According to r2SCAN+U, Ba2FeReO6 (I4/mmm) has a λ at the reflectance dip of 740 nm and a reflectance at the dip minimum of 8 %.